Simulation summary

| Crystal | Symmetry | Functional | Result |
|---|---|---|---|
| Ba<sub>2</sub>Se<sub>4</sub>Zr | I4/mmm, No. 139 | r2SCAN+rVV10 | volume of the unit cell 437.2 Å³; number of atoms in the cell 14 |
| C<sub>4</sub>Ge<sub>7</sub>Sn | P3m1, No. 156 | r2SCAN+rVV10 | cell volume V 189.8 Å³; number of formula units Z 1 |
| Al<sub>4</sub>AsN<sub>2</sub>P | P-42m, No. 111 | r²SCAN | unit cell volume 121.6 Å³; number of atoms in the cell 8 |
| AlB2-type CaSi<sub>2</sub> | - | r²SCAN | cell volume V 61.11 Å³; number of atoms in the cell 3; volume per atom 20.37 Å³ |
| In<sub>2</sub>Rh<sub>2</sub>Sn | P-4c2, No. 116 | r²SCAN | unit cell volume 384.0 Å³; number of atoms in the cell 20 |
| GaInS<sub>3</sub> | R3c, No. 161 | SevenNet-0 (machine-learned potential) | volume of the conventional unit cell (hexagonal axes, 30 atoms) 644.1 Å³ |
| FOY | Pnma, No. 62 | r²SCAN | unit cell volume 156.5 Å³; number of atoms in the cell 12 |
| Fe<sub>4</sub>Ir | R-3m, No. 166 | r²SCAN | cell volume (hexagonal axes) 187.8 Å³; number of atoms in the cell 15 |
| AuSbS3 | Pnma | r2SCAN+rVV10 | cell volume V (20 atoms) 449.6 Å³ |
| MgN<sub>4</sub>Zr<sub>3</sub> | Pm-3m, No. 221 | HSE | unit cell volume (8 atoms) 92.25 Å³ |
| Li2Sc2USe6 | C2/m | r²SCAN | volume of the conventional unit cell 523.4 Å³; number of formula units Z 2 |
| Nb3Ir | Pm-3n | GGA-PBEsol | cell volume V 133.2 Å³; number of atoms in the cell 8; volume per atom 16.65 Å³ |